Calculated properties

We ran r2SCAN with HSE06 band edges on S vacancy in 8H-ZnS [P63mc] (site 2b at 1/3 2/3 0.47) (remark: further charges may be stable) and found that its emission bandwidth at 300 K for hole capture by a center of charge +1 is 0.58 eV.

When tetragonal KIBr [I4/mmm] is calculated with r2SCAN+rVV10, the conduction-band density-of-states effective mass is 1.1 m_0, the effective density of states for electrons at T = 300 K is 3e+19 cm^-3, the E_CB2 − E_CB1 is 2.34 eV, the hole effective mass is 1.8 m_0, the hole DOS mass m_dh is 6.1 m_0 and the valence-band effective DOS at 300 K is 3.8e+20 cm^-3.